Calculated properties

We ran ωB97X on BaOBr (space group C2/m) and found that its computed smallest direct gap is 9.404 eV.